Compound; Symmetry; Theory; Result
β-tetraphosphorus pentasulfide; -; hybrid DFT (HSE06); calculated bandgap energy 3.20 eV
CsSnS₃; #2; DFT (r2SCAN); high-frequency dielectric constant ε∞ 4.68
MgCu₄In; #216; DFT (r2SCAN); V/N 14.2 Å³ per atom
Li₂PdZnGa₂; #164; DFT (r2SCAN); net magnetic moment μ 0.00 μB/atom